compound  symmetry  method  result
ZnMn2O8  P-3  r2SCAN+rVV10  monolayer thickness t (top to bottom atomic plane) 6.60 Å; relaxation strain of the exfoliated layer -0.5 %; d_interlayer (bulk) 6.82 Å; shortest interatomic distance between layers 2.88 Å
Cu3(SeO3)2Cl2  C2/m  r2SCAN+rVV10  monolayer thickness t (top to bottom atomic plane) 5.42 Å; d_interlayer (bulk) 7.06 Å; shortest interatomic distance between layers 3.34 Å
barium hexafluoroarsenate (Ba(AsF6)2)  P1  r2SCAN+rVV10  monolayer thickness t (top to bottom atomic plane) 7.52 Å; d_interlayer (bulk) 9.14 Å; shortest interatomic distance between layers 2.80 Å